When Zr₅ZnSn₃ [P6₃/mcm] is calculated with r2SCAN, the small-sphere absorption in water over the 400–700 nm range is 14 μm²/μm³ and the small-sphere absorption in water over the 700–1350 nm range is 5.6 μm²/μm³. When CaPt2B2C [I4/mmm] is calculated with r2SCAN, the small-sphere absorption in water over the 400–700 nm range is 15 μm²/μm³ and the small-sphere absorption in water over the 700–1350 nm range is 6.1 μm²/μm³. When Sc₂Ir₅GaSi₂ [P4/mbm] is calculated with r2SCAN, the small-sphere absorption in water over the 400–700 nm range is 15 μm²/μm³ and the small-sphere absorption in water over the 700–1350 nm range is 3.4 μm²/μm³. When Hf₃Rh₄Si₄ [Immm] is calculated with r2SCAN, the small-sphere absorption in water over the 400–700 nm range is 13 μm²/μm³ and the small-sphere absorption in water over the 700–1350 nm range is 5.0 μm²/μm³.